crystal; functional; energy span of the middle 80% of the occupied nickel d-projected density of states [eV]
half-Heusler MgNiSb; DFT (r2SCAN); 2.25